Simulation summary

With SevenNet-l3i5 (machine-learned potential), we obtain for V2MoC2 (space group Cmc2_1, #36) (remark: without LO-TO splitting) a top zone-centre optical mode of 680 cm⁻¹.
Calculations on ScAuGe (space group P-62m) with r2SCAN yield an interband ε2 at 3 eV of 22 and an interband ε2 at 5 eV of 9.5.
With r2SCAN, we obtain for CaAu4Zn9 (space group I4/mcm, #140) a Vzz(Ca) of 0.32 ×10²¹ V/m², an electric field gradient asymmetry η at the calcium nucleus of 0.00, a magnitude of CQ(Ca) of 0.316 MHz and a highest Ca NQR frequency of 0.068 MHz.
Calculations on interstitial Mg in Mg4Te3S (space group Pmn21) with r2SCAN+rVV10 with HSE06 band edges (remark: further charges may be stable) yield a (+2/+1) charge transition level above the VBM of 2.20 eV, a (+2/+1) charge transition level below the CBM of 1.14 eV, a (+1/0) charge transition level above the VBM of 2.83 eV and a donor ionization energy (+1/0) of 0.51 eV.
With r2SCAN + spin-orbit coupling, we obtain for n-type conduction in beta-HfMo2O8 (space group C2/c, #15) a Seebeck coefficient at 600 K and a carrier concentration of 1e+18 cm⁻³ of -697 μV/K, a Seebeck coefficient at 600 K and a carrier concentration of 1e+19 cm⁻³ of -499 μV/K, a Seebeck coefficient at 600 K and a carrier concentration of 1e+20 cm⁻³ of -305 μV/K and a Seebeck coefficient at 600 K and a carrier concentration of 1e+21 cm⁻³ of -136 μV/K.
Calculations on MgFeSnF6 (space group C2, #5) with r2SCAN+U yield a TCW of -0.76 K.
With r2SCAN, we obtain for RbLiBiF6 (space group P-31c) an average volume of rubidium atoms by Bader partitioning of 27.5 Å³, an average volume of lithium atoms by Bader partitioning of 3.0 Å³, an average volume of bismuth atoms by Bader partitioning of 15.0 Å³ and an average volume of fluorine atoms by Bader partitioning of 17.4 Å³.
With r2SCAN, we obtain for TaPdP2 (space group Pnma, #62) an unscreened plasma frequency of 2.90 eV, a root-mean-square Fermi velocity of 4.23 ×10⁵ m/s, a ρ0 × λ of 28.2 ×10⁻¹⁶ Ω m², a smallest principal plasma frequency of 2.42 eV, a maximum plasma frequency of 3.24 eV and a best-axis ρλ of 23.2 ×10⁻¹⁶ Ω m².